Simulation summary

ordered In0.5Al0.5S (space group Pnma) was studied in r2SCAN+rVV10, where its cell volume V (16 atoms) equals 379.5 Å³.
Cu2NiCl6 (space group C2/m) was studied in r2SCAN+U, where its volume of the unit cell (Z = 2) equals 397.3 Å³.
In6P2As3Sb (space group Cm) was studied in GFN1-xTB (tight binding), where its unit cell volume equals 680.6 Å³ and its number of formula units Z equals 2.
FeRu5Al6 (space group Immm) was studied in r2SCAN meta-GGA, where its volume of the conventional unit cell (Z = 2) equals 319.2 Å³.
SrGaGeH (space group P3m1) was studied in DFT (PBE), where its unit cell volume (4 atoms) equals 78.60 Å³.
Within PET-OMAD-S (machine-learned potential), CaMg2Bi2 (space group Fmmm) is found to have a unit cell volume of 578.4 Å³ and a number of formula units Z of 4.
NbMoCN (space group P3m1) was studied in AM05, where its volume of the conventional unit cell equals 42.09 Å³ and its number of formula units Z equals 1.
Within r2SCAN meta-GGA, K4CoO2F3 (space group P4/nmm) is found to have a unit-cell volume (20 atoms) of 340.0 Å³ and a volume per atom of 17.00 Å³.